crystal & space group & theory & result \\
\hline
cubic Cu₃Nb & Pm3̄m, cubic & DFT (PBEsol) & unit-cell volume 53.65 Å³; number of atoms in the cell 4; volume per atom 13.41 Å³ \\
CsHgBr3 & Pm-3m & r2SCAN meta-GGA & unit-cell volume 176.5 Å³; number of atoms in the cell 5 \\
B2 GaRu & - & r2SCAN meta-GGA & unit-cell volume (Z = 1) 26.96 Å³ \\
monoclinic Li₂PuScTe₄ & P2/m, monoclinic & r²SCAN+rVV10 & unit-cell volume (Z = 1) 222.0 Å³ \\
trigonal In₃Ir₂ & P3̄m1, trigonal & PET-OMAD-S (machine-learned potential) & unit-cell volume (5 atoms) 95.94 Å³; volume per atom 19.19 Å³ \\
monoclinic Al₃Ga₄InN₈ & Cm, monoclinic & SevenNet-0 (machine-learned potential) & unit-cell volume 377.0 Å³; number of formula units Z 2 \\
Sn4PbAs2 & P1 & PET-OMat-S (machine-learned potential) & unit-cell volume (14 atoms) 443.2 Å³ \\
tetragonal Ge₃LaRu & I4mm, tetragonal & DFT (PBEsol) & unit-cell volume (10 atoms) 194.5 Å³; volume per atom 19.45 Å³ \\